Simulation summary

Crystal  Space group  System  Theory  Remark  Result
melt-quenched amorphous Hf0.92Si0.08O2  -  -  r²SCAN+rVV10  a learned potential made the glass; this method failed its lab check; its conductivities tend to be low  Allen–Feldman thermal conductivity κAF at 300 K 0.799 W/m·K; thermal diffusivity α at 300 K 0.323 mm²/s
Al12Si  Im-3  (001) surface, 11.4 Å film  rev-vdW-DF2  -  WF 4.19 eV
AgZn14Al  Amm2  -  DFT-r2SCAN  -  average partial charge on silver by Bader partitioning -0.69 e; average partial charge on zinc by Bader partitioning -0.02 e; average partial charge on aluminum by Bader partitioning 1.02 e
YScO4  Cm  +2% biaxial strain in the (010) plane, other dimensions held  DFT-r2SCAN  -  E(ε) − E(0) 10.75 meV atom⁻¹; mean in-plane stress (negative in compression) 7.060 GPa